{"formula": "K2Cs3Cl5", "sg": "#123", "xc": "DFT-LDA", "unit cell volume [Å³]": 285.7, "number of formula units Z": 1, "volume per atom [Å³]": 28.57}
{"formula": "Ru2ZrN3", "sg": "#123", "xc": "GGA-PBEsol", "unit cell volume [Å³]": 124.4, "number of formula units Z": 2}
{"formula": "Al2Pt2La", "sg": "#129", "xc": "GGA-PBEsol", "conventional cell volume [Å³]": 190.9, "number of atoms in the cell": 10}
{"formula": "PbFCl-type SrBrF", "xc": "r2SCAN+rVV10", "cell volume (Z = 2) [Å³]": 128.8, "volume per atom [Å³]": 21.47}
{"formula": "NbTa5CN2", "sg": "#1", "xc": "GGA-PBE", "unit cell volume (Z = 1) [Å³]": 122.5}
{"formula": "Ir2RhFe", "sg": "#139", "xc": "r²SCAN", "cell volume (8 atoms) [Å³]": 109.3, "volume per atom [Å³]": 13.66}
{"formula": "Nb4S3Se5", "sg": "Cm", "xc": "PBE+D3(BJ)", "unit-cell volume [Å³]": 489.0, "number of formula units Z": 2, "volume per atom [Å³]": 20.38}
{"formula": "Mg3BeS4", "sg": "#8", "xc": "SevenNet-l3i5 (machine-learned potential)", "volume of the unit cell (16 atoms) [Å³]": 332.9, "volume per atom [Å³]": 20.81}
{"formula": "half-Heusler MgPtSb", "sg": "F-43m", "xc": "r²SCAN", "conventional cell volume (Z = 4) [Å³]": 249.2, "volume per atom [Å³]": 20.77}
{"formula": "VNiO3", "sg": "#63", "xc": "MACE-MPA-0 (machine-learned potential)", "conventional cell volume (20 atoms) [Å³]": 285.6}
{"formula": "CdNH3F2", "sg": "#8", "xc": "r2SCAN+D4", "unit cell volume (Z = 2) [Å³]": 140.1}
{"formula": "MoK2Br5I", "sg": "#107", "xc": "SevenNet-l3i5 (machine-learned potential)", "cell volume [Å³]": 629.5, "number of formula units Z": 2}